Simulation summary

According to HSE06, the Sr–Mg complex (Sr_Hf–Mg_Hf) in orthorhombic HfO2 [No. 29] (remark: the host may rearrange around Mg_Hf–Sr_Hf(-2)) has a net magnetic moment of the defect with charge -2 of 0 Bohr magnetons.
According to HSE06, the S–O complex (S_P–O_P) in InP (remark: the host may rearrange around O_P–S_P(0)) has a net magnetic moment of the defect with charge 0 of 0 Bohr magnetons.
According to HSE06, the Y–N complex (Y_Zr–N_O) in tetragonal ZrSiO4 [No. 141] has a net magnetic moment of the defect with charge 0 of 2 Bohr magnetons, a net magnetic moment of the defect with charge -1 of 1 Bohr magnetons and a net magnetic moment of the defect with charge -2 of 0 Bohr magnetons.
According to HSE06, the Be–Be complex (Be_Ga–Be_Ga) in β-Ga2O3 (remark: the host may rearrange around Be_Ga–Be_Ga(+2)) has a net magnetic moment of the defect with charge +2 of 2 Bohr magnetons.